DFT results

Compound  Space group  Case  Theory  Remark  Result
delta-AuSn  P63/mmc  +2.4% biaxial strain in the (0001) plane  r2SCAN  doubtful  energy relative to the unstrained cell 12.46 meV/atom
Ba4Ru3O10  I4/mmm  -  r2SCAN  -  spin polarisation of current -68 %
RuGa2  Fddd  at 600 K  r2SCAN  -  median free path (heat carriers) 9.3 nm; median speed (heat carriers) 2.7 km/s; median lifetime (heat carriers) 2.9 ps
RbNa2H3  Immm  -  r2SCAN with spin–orbit coupling  -  valence spin splitting 0.00 meV; valence spin splitting coefficient α 0.00 eV Å; conduction spin splitting 0.00 meV; conduction spin splitting coefficient α 0.00 eV Å
Ni3In  P63/mmc  -  HSE06  -  magnetic moment 0.43 μB per atom
ordered NiTeBr0.5Cl0.5  Pmm2  -  r2SCAN+rVV10  -  magnetisation 0.009 T; spin polarisation at Fermi level 3 %
tetragonal Hf2Si(001)/orthorhombic PbBr2(100) stack  -  -  r2SCAN+rVV10  this method failed a lab check: work of separation  work of separation 1.69 J/m²
SrBiO3  R3  at 300 K  r2SCAN  -  frequency below which heat is carried (50%) 39 cm-1; frequency below which heat is carried (90%) 122 cm-1